Task: estimate the r²SCAN+U result for Ni2 O4 Zn1 [I4<sub>1</sub>/a] (remark: without LO-TO splitting).
Answer: highest zone-center phonon frequency 668 cm-1

Task: estimate the DFT (r2SCAN) result for Ba7 O15 Ta3 [P1] (remark: without LO-TO splitting).
Answer: highest zone-center phonon frequency 800 cm-1